First-principles data

According to PBEsol+DMFT, Ni2W2Si3Ge in No. 99 (shear strain of +1.5% between the [100] and [001] directions) has a Sommerfeld parameter γ of 14.488 mJ/(mol K²).